{"compound": "BaZnO2 (10-10)/BAs (111)B stack", "method": "r²SCAN+rVV10 with HSE06 band edges", "E_v(film) - E_v(substrate) [eV]": -3.19, "E_c(film) - E_c(substrate) [eV]": -0.967}
{"compound": "hexagonal Si3N4 (10-10)/AuI (001) stack", "method": "r²SCAN+rVV10 with HSE06 band edges", "E_v(film) - E_v(substrate) [eV]": -1.36, "E_c(film) - E_c(substrate) [eV]": 2.32}
{"compound": "AlGaAs2 (100) [zincblende (110)]/Au2O3 (110) stack", "method": "r²SCAN+rVV10 with HSE06 band edges", "E_v(film) - E_v(substrate) [eV]": 0.827}
{"compound": "InF3 (01-12)/ZnO (11-20) stack", "method": "r²SCAN+rVV10 with HSE06 band edges", "E_v(film) - E_v(substrate) [eV]": -2.45, "E_c(film) - E_c(substrate) [eV]": 1.47}
{"compound": "InGaP2 (100) [zincblende (110)]/BaTe2 (112) stack", "method": "r²SCAN+rVV10 with HSE06 band edges", "E_v(film) - E_v(substrate) [eV]": -0.60, "E_c(film) - E_c(substrate) [eV]": 0.10}
{"compound": "MgO (100)/Ag2SiS3 (001) stack", "method": "r²SCAN+rVV10 with HSE06 band edges", "E_v(film) - E_v(substrate) [eV]": -1.00, "E_c(film) - E_c(substrate) [eV]": 3.18}
{"compound": "InSb (111)A/hexagonal MoTe2 (0001) stack", "method": "r²SCAN+rVV10 with HSE06 band edges", "E_v(film) - E_v(substrate) [eV]": 0.867}
{"compound": "Fd-3m Si(111) on Fm-3m ThO2(111)", "method": "r²SCAN+rVV10 with HSE06 band edges", "E_v(film) - E_v(substrate) [eV]": 4.27, "E_c(film) - E_c(substrate) [eV]": -0.643}
{"compound": "WS2 (0001)/KAuO2 (001) stack", "method": "r²SCAN+rVV10 with HSE06 band edges", "E_v(film) - E_v(substrate) [eV]": 0.08, "E_c(film) - E_c(substrate) [eV]": -1.32}
{"compound": "InGaP2 (112) [zincblende (110)]/NiFe2O4 (100) [spinel (110)] stack", "method": "r²SCAN+rVV10 with HSE06 band edges", "E_v(film) - E_v(substrate) [eV]": 1.05, "E_c(film) - E_c(substrate) [eV]": 0.314}
{"compound": "I-42d CuGaSe2(101) on R3m MoS2(0001)", "method": "r²SCAN+rVV10 with HSE06 band edges", "E_v(film) - E_v(substrate) [eV]": 0.46, "E_c(film) - E_c(substrate) [eV]": 0.42}
{"compound": "Fm-3m K2Pt(110) on P-4m2 CdZnTe2(100) [zincblende (110)]", "method": "r²SCAN+rVV10 with HSE06 band edges", "E_v(film) - E_v(substrate) [eV]": -0.329, "E_c(film) - E_c(substrate) [eV]": -0.0330}